Computed values

When the 99Ru Mössbauer spectrum of HfZr5Ru4 [P4/mmm] is calculated with DFT (r2SCAN), the average isomer shift relative to Ru metal is -0.05 mm/s.

When ruthenium-99 Mössbauer spectra of Er₅Ru₁₉P₁₂ [P6̄2m, #189] is calculated with DFT (r2SCAN), the average isomer shift relative to Ru metal is -0.38 mm/s.

We ran DFT (r2SCAN) on ruthenium-99 Mössbauer spectra of Ti₂Ru₃Al [P4/mmm, #123] and found that its average isomer shift relative to Ru metal is -0.12 mm/s.